DFT results

When MnSTe in P2/m, #10 is calculated with rev-vdW-DF2, the unit cell volume is 125.5 Å³ and the number of atoms in the cell is 6.
When tetragonal TlSe in I4/mcm is calculated with rev-vdW-DF2, the unit cell volume is 470.0 Å³, the number of formula units Z is 8 and the volume per atom is 29.38 Å³.
When SrAg3 in Pnma is calculated with DFT-r2SCAN, the cell volume (16 atoms) is 376.8 Å³.
We ran DFT-r2SCAN on Fe2Co3PtNi2 in Pmmm, #47 and found that its cell volume is 92.92 Å³ and its number of atoms in the cell is 8.
When gold(III) phosphate (AuPO4) in C2/c, #15 is calculated with PET-OMAD-S (machine-learned potential) (remark: doubtful: it relaxed to a cell whose proportions differ from the given one's by over 8%), the unit cell volume (Z = 4) is 349.7 Å³ and the volume per atom is 14.57 Å³.
When CaCdO2 in P63/mmc is calculated with r2SCANh, the unit-cell volume is 106.3 Å³, the number of atoms in the cell is 8 and the volume per atom is 13.29 Å³.
When hcp elemental iron in P63/mmc, #194 is calculated with PET-MAD-S 1.6 (machine-learned potential), the unit cell volume (2 atoms) is 19.67 Å³.
We ran HSE06+D3 on MgZnP2S6 in P-31c and found that its cell volume V is 384.4 Å³ and its number of atoms in the cell is 20.
We ran DFT-r2SCAN on MoFeP in P4/nmm, #129 and found that its unit cell volume (6 atoms) is 73.14 Å³.
We ran DFT-PBEsol on Ti3Pt2NiGe3 in Imm2, #44 and found that its cell volume is 295.5 Å³ and its number of atoms in the cell is 18.
When La2Sc3Ga4 in P21/c, #14 is calculated with r2SCAN+rVV10, the cell volume V (Z = 2) is 422.6 Å³.
We ran r2SCAN+rVV10 on KNaMgSnSe4 in P422, #89 and found that its conventional cell volume is 413.8 Å³ and its number of atoms in the cell is 16.
When InSn in P4/mmm, #123 is calculated with PET-OMat-S (machine-learned potential), the cell volume (2 atoms) is 56.02 Å³.
We ran DFT-PBEsol on Hg3ZnSe2Te2 in R3m, #160 and found that its volume of the conventional unit cell (hexagonal axes) is 719.7 Å³ and its number of atoms in the cell is 24.
When Hf2ZrS2Se4 in P3m1, #156 is calculated with r2SCAN+D3(BJ), the conventional cell volume (9 atoms) is 219.2 Å³ and the volume per atom is 24.36 Å³.
We ran DFT-HSE06 on InGa4P5 in R3m, #160 and found that its cell volume (hexagonal axes, 30 atoms) is 642.7 Å³ and its volume per atom is 21.42 Å³.
We ran DFT-r2SCAN on Nb3Cu2 in I4/mmm, #139 and found that its unit-cell volume (10 atoms) is 156.5 Å³ and its volume per atom is 15.65 Å³.
When molybdenum(II) iodide (MoI2) in Cmce, #64 is calculated with vdW-DF3-opt2, the unit-cell volume (Z = 24) is 2480 Å³.
When ZrTi5O3 in P31m, #157 is calculated with DFT-PBEsol, the unit cell volume (9 atoms) is 113.2 Å³ and the volume per atom is 12.58 Å³.
When MgZn6O7 in R3m, #160 is calculated with SevenNet-0+D3(BJ) (machine-learned potential), the unit-cell volume (hexagonal axes) is 509.1 Å³, the number of atoms in the cell is 42 and the volume per atom is 12.12 Å³.
We ran r2SCAN+rVV10 on HeK2SiF6 in Fm-3m, #225 and found that its unit cell volume is 531.2 Å³ and its number of formula units Z is 4.
When La4BiSbSe2 in P2/m is calculated with HISS, the volume of the unit cell (Z = 1) is 254.9 Å³.
When Sc3AlN4 in C2/m, #12 is calculated with PET-OMAD-S (machine-learned potential), the cell volume is 167.5 Å³ and the number of formula units Z is 2.
When Cu2CdIn2Se5 in Cm, #8 is calculated with DFT-HSE06, the volume of the conventional unit cell is 513.6 Å³ and the number of formula units Z is 2.